crystal & space group & theory & remark & result \\
\hline
Mn$_{3}$SiTi$_{2}$ (0001) surface & P6$_{3}$/mmc & DFT (r2SCAN) & - & work function 3.9 eV \\
SnTbZn & P6$_{3}$/mmc & DFT (r2SCAN) & - & elastic constant (C11) 154 GPa; elastic constant (C12) 48.0 GPa; elastic constant (C13) 44.9 GPa; elastic constant (C33) 85.8 GPa; elastic constant (C44) 61.0 GPa \\
KCuOsBr6 & P312 & hybrid DFT (HSE06) & - & theoretical band gap 0.7 eV \\
La$_{2}$NiPt$_{4}$Sb$_{3}$ & P$\bar{4}$m2 & DFT (r2SCAN) & - & field gradient Vzz (La) 2.08 ×10²¹ V/m²; field gradient's asymmetry (La) 0.47; quadrupole coupling size (La) 10.4 MHz; highest NQR line (La) 2.17 MHz; field gradient Vzz (Ni) -2.86 ×10²¹ V/m² \\
N$_{2}$O$_{3}$Ti$_{3}$ & Cmcm & DFT (r2SCAN) & - & band gap's slope at 300 K (by vibrations at a fixed lattice) -0.01 meV/K; band gap's zero point shift (by vibrations at a fixed lattice) -247 meV; band gap's shift at 300 K (by vibrations at a fixed lattice) -236 meV \\
Co$_{2}$NiRh & I$\bar{4}$m2 & DFT (r2SCAN) & - & resistivity times mean free path along worst axis 8.06 ×10⁻¹⁶ Ω m²; spin polarisation of current 33 % \\
FeMn$_{2}$Ni$_{3}$Pd$_{2}$ & P2/m & DFT (r2SCAN) & not the ground state & mean distance from Mn to its 12 nearest neighbours 2.647 Å \\
GaSiY$_{2}$ & P2$_{1}$/m & DFT (r2SCAN) & - & states at the Fermi level per eV per atom of its element (Y 4d) 0.55; states at the Fermi level per eV per atom of its element (Ga 4s) 0.008; states at the Fermi level per eV per atom of its element (Ga 4p) 0.17; states at the Fermi level per eV per atom of its element (Si 3p) 0.12 \\